Simulation summary

When MgSr8 (space group I4/mmm) is calculated with DFT-r2SCAN, the interband imaginary permittivity ε″ at 0.5 eV is 68, the interband imaginary permittivity ε″ at 0.75 eV is 33, the interband imaginary permittivity ε″ at 1 eV is 21, the interband imaginary permittivity ε″ at 1.25 eV is 15, the interband imaginary permittivity ε″ at 1.5 eV is 11 and the interband imaginary permittivity ε″ at 2 eV is 5.8.
When Pt3Co4Ti (space group I4/mmm) (at 9 GPa) is calculated with GAM (remark: doubtful), the mean atomic volume is 12.9 Å³ per atom.
We ran DFT-r2SCAN on Mg6Ga3Si2Ge (space group C2) (-1.6% biaxial strain in the (001) plane) and found that its lowest Γ-point phonon frequency excluding acoustic modes (imaginary reported as negative) is 84.64 1/cm.
When BaGe2As2 (space group P42mc) (at 300 K) is calculated with r2SCAN+rVV10, the cutoff frequency for 50% of the phonon heat transport is 27 1/cm and the cutoff frequency for 90% of the phonon heat transport is 82 1/cm.
We ran DFT-r2SCAN on Al incorporated on the Zn sublattice (site 1 of 3) in Zn3Mg2Se2Te3 (space group Cm) (1 in 9) and found that its unit cell dimension a is 7.482 Å, its lattice parameter b is 4.290 Å, its cell parameter along the c axis is 17.75 Å, its mean distance between the dopant and its 4 nearest neighbours is 2.651 Å and its atomic volume change ΔΩ/Ω_0 is 1.451 %.
When PdRh2Mg3YGd2 (space group Amm2) is calculated with DFT-r2SCAN, the heat of formation is -0.64 eV atom⁻¹.
When Ti5Si4(001) (P41212) deposited on sodium pentasulfide (001) (Pnma) is calculated with r2SCAN+rVV10 (remark: this method failed a lab check: work of separation), the work per unit area to separate the interface into two free surfaces is 2.52 J m⁻².
We ran DFT-HSE06 on Cd2K2TlRbO4 (space group P4mm) (2 + 2 superlattice) and found that its mean atomic volume is 23.0 Å³ per atom.
We ran DFT-r2SCAN on Ag2Ca5Si2 (space group Cmce) and found that its interband imaginary permittivity ε″ at 0.5 eV is 53, its interband imaginary permittivity ε″ at 0.75 eV is 34, its interband imaginary permittivity ε″ at 1 eV is 22, its interband imaginary permittivity ε″ at 1.25 eV is 11, its interband imaginary permittivity ε″ at 1.5 eV is 9.3 and its interband imaginary permittivity ε″ at 2 eV is 12.
When an amorphous Sr0.6La0.4O0.87N0.22/gallium nitride stack is calculated with r2SCAN with hybrid band edges (remark: a learned potential made the glass; this method failed a lab check: barrier for electrons), the ΔE_c (insulator relative to the semiconductor) is 0.138 eV.
We ran DFT-r2SCAN on Al2MgLa3O9 (space group P-3m1) and found that its free-carrier plasma energy without interband screening is 1.62 eV, its lowest bare plasma energy over all polarisations is 1.26 eV, its lowest volume plasmon energy E_p is 1.24 eV, its transparency bandwidth above the plasmon resonance is 0.00 eV, its solar absorptance of an opaque sample is 82 % and its visible light transmittance of a 10 nm film is 96 %.
We ran DFT-r2SCAN on InK6O4 (space group P63mc) and found that its Re(ε) at 633 nm is 1.5 and its imaginary relative permittivity (2nk) at 633 nm is 0.29.
When LiRh2Be2 (space group P4/mbm) is calculated with DFT-r2SCAN, the Fermi-level DOS projected onto Rh 4d orbitals (per eV per Rh atom) is 0.48.
When Ag3SbTe4 (space group C2/m) is calculated with DFT-PBEsol, the D(E) averaged from about 0.4 eV below to about 0.4 eV above E_F is 0.436 states/eV per atom.
We ran DFT-r2SCAN on Nb5B2As (space group I4/mcm) and found that its As 4p orbital occupancy per atom is 3.5 and its occupied As 4p band center relative to the Fermi level is -4.94 eV.
When the silver 3d5/2 core state in chalcopyrite InAgTe2 is calculated with DFT-HSE06, the E_B measured from E_VBM is 365.62 eV.